Simulation summary

HfTeO5 (Cc)
functional: r2SCAN
enthalpy of formation: -2.10 eV per atom

CuCd(SeO₃)₂ (P2₁/c, No. 14)
functional: MS2
enthalpy of formation: -0.90 eV per atom

nickel metavanadate (C2/m, No. 12)
functional: r2SCAN
enthalpy of formation: -2.23 eV per atom

full-Heusler Ru₂HfSn
functional: BEEF-vdW, with its ensemble's spread
enthalpy of formation: -0.62 eV per atom

Sr3CaO (Pm-3m)
functional: r2SCAN+rVV10
enthalpy of formation: -1.03 eV per atom

Bi₂MgSnO₆ (R3, No. 146)
functional: HSE06
enthalpy of formation: -1.59 eV per atom

Sc₃Ru₂Ir (P4/mmm, No. 123)
functional: LDA
enthalpy of formation: -0.72 eV per atom

LaScHfO₅ (Pbam, No. 55)
functional: r2SCAN
enthalpy of formation: -3.79 eV per atom

Sc2AgSe (Cmcm)
functional: r2SCAN
enthalpy of formation: -1.01 eV per atom

Co4Ni5Pt (Amm2)
functional: HSE06
remark: doubtful: it includes the strain energy of another functional's geometry
enthalpy of formation: -0.15 eV per atom

C₂Br₂F₄ (P2₁/c, No. 14)
functional: r2SCAN+rVV10
enthalpy of formation: -1.13 eV per atom

Ca6Se3TeS2 (C2/m)
functional: MACE-MPA-0 (machine-learned potential)
enthalpy of formation: -1.99 eV per atom